DFT results

Q: What does r2SCAN meta-GGA give for the yttrium zirconium nitride Y2ZrN3 in No. 164?
A: The spread of the superconducting gap over the Fermi surface in r2SCAN, with any correction for spin-orbit coupling is 45 %, the London penetration depth without defects in r2SCAN, with any correction for spin-orbit coupling is 50 nm, the coherence length without defects in r2SCAN, with any correction for spin-orbit coupling is 824 nm, the product of λ and the phonons' mean square energy in r2SCAN, with any correction for spin-orbit coupling is 772 meV², the logarithmic mean energy of the phonons that couple in r2SCAN, with any correction for spin-orbit coupling is 36.2 meV and the thermodynamic critical field at 0 K is 6 mT.